Computed values

We ran HSE06 on ZnPd2In (space group No. 123) and found that its cell volume V (4 atoms) is 63.44 Å³. We ran r2SCANh on InAl2Sb3 (space group No. 9) and found that its unit cell volume is 742.6 Å³ and its number of atoms in the cell is 24. When Zn2SSe (space group No. 26) is calculated with PBE, the cell volume V is 174.9 Å³ and the number of formula units Z is 2. When Sr2BiCl (space group No. 166) is calculated with HSE12, the cell volume V (hexagonal axes) is 432.7 Å³, the number of formula units Z is 3 and the volume per atom is 36.06 Å³. When Cs2HfClBr5 (space group No. 107) is calculated with r²SCAN, the unit-cell volume is 645.9 Å³ and the number of formula units Z is 2. We ran r2SCAN+SOC on Ti2NbAlC2 (space group No. 186) and found that its unit cell volume is 154.7 Å³ and its number of atoms in the cell is 12. We ran PBE on LaZn3C2 (space group No. 191) and found that its unit cell volume is 84.23 Å³, its number of atoms in the cell is 6 and its volume per atom is 14.04 Å³. When Ti3Cu4Sn4 (space group No. 121) is calculated with r²SCAN, the cell volume is 852.7 Å³, the number of atoms in the cell is 44 and the volume per atom is 19.38 Å³. When LiCd2BrCl4 (space group No. 160) is calculated with r2SCAN+D4, the cell volume (hexagonal axes) is 601.2 Å³ and the number of atoms in the cell is 24. We ran r2SCAN+rVV10 on orthorhombic Ru2Si3 and found that its unit cell volume is 546.0 Å³ and its number of formula units Z is 8. When C26H26Br2N2Se3 (space group No. 2) is calculated with HSE06+D3(BJ) (remark: doubtful: the cell isn't fully relaxed), the cell volume V is 1290 Å³, the number of formula units Z is 2 and the volume per atom is 10.93 Å³. When SnSi5C6 (space group No. 8) is calculated with PBEsol, the cell volume V is 268.8 Å³ and the number of atoms in the cell is 24. We ran PBEsol on AuPdSb (space group P213) and found that its conventional cell volume (Z = 4) is 244.6 Å³. When Ru4CoAl5 (space group No. 123) is calculated with r²SCAN, the cell volume V is 129.2 Å³ and the number of formula units Z is 1. We ran r²SCAN on SrAg6Si2 (space group No. 123) and found that its unit cell volume (Z = 1) is 170.6 Å³ and its volume per atom is 18.96 Å³. We ran rVV10 on PoS2 (space group No. 2) and found that its conventional cell volume (3 atoms) is 81.53 Å³ and its volume per atom is 27.18 Å³. When Hg2Zn4TeSSe4 (space group No. 5) is calculated with HSE06, the volume of the conventional unit cell (24 atoms) is 610.8 Å³ and the volume per atom is 25.45 Å³. When CdAs2 (space group No. 96) is calculated with PBEsol, the unit-cell volume (24 atoms) is 645.2 Å³. We ran PBEsol on IrGa (space group No. 194) and found that its conventional cell volume (Z = 2) is 62.99 Å³. We ran PET-OMAD-S (machine-learned potential) on ordered Hf0.5Ti0.5Si2 (space group No. 38) and found that its cell volume is 178.9 Å³, its number of atoms in the cell is 12 and its volume per atom is 14.91 Å³. We ran r²SCAN on RbKHfO2(O2) (space group P21/c) and found that its unit-cell volume (28 atoms) is 478.5 Å³. When Ag4SnSb (space group No. 123) is calculated with r²SCAN, the unit cell volume is 122.3 Å³, the number of formula units Z is 1 and the volume per atom is 20.38 Å³. When B2 TiNi (space group Pm-3m) is calculated with PBE, the cell volume is 27.30 Å³ and the number of atoms in the cell is 2. We ran PBE on Ti2VCN2 (space group No. 139) and found that its volume of the unit cell is 113.6 Å³, its number of atoms in the cell is 12 and its volume per atom is 9.463 Å³.